Simulation summary

We ran DFT (r2SCAN) on ordered FeRh₂In₀.₅Al₀.₅ [P4/mmm] and found that its E_hull is 7 meV atom⁻¹, its cohesive energy Ec is 5.18 eV atom⁻¹, its electronic DOS g(EF) is 0.41 per eV per atom, its γ_band is 3.92 mJ/(mol K²) and its mass density is 9.77 g/cm^3.
When Fe1 Pt1 Rh1 Ta1 [Pmmm] is calculated with DFT (r2SCAN), the E_hull is 16 meV atom⁻¹, the cohesive energy Ec is 6.46 eV atom⁻¹, the electronic DOS g(EF) is 0.30 per eV per atom, the γ_band is 2.80 mJ/(mol K²), the mass density is 15.4 g/cm^3 and the spin-orbit-corrected formation energy per atom is -0.529 eV atom⁻¹.
We ran DFT (r2SCAN) on Cu2 F8 K1 Sr1 [I4̄] and found that its E_hull is 93 meV atom⁻¹, its cohesive energy Ec is 4.00 eV atom⁻¹, its electronic DOS g(EF) is 0.16 per eV per atom, its γ_band is 4.6 mJ/(mol K²) and its mass density is 4.10 g/cm^3.
We ran DFT (r2SCAN) on Ag3 Sr2 Zn2 [C2/m] and found that its E_hull is 58 meV atom⁻¹, its cohesive energy Ec is 2.38 eV atom⁻¹, its electronic DOS g(EF) is 0.48 per eV per atom, its γ_band is 7.91 mJ/(mol K²) and its mass density is 6.32 g/cm^3.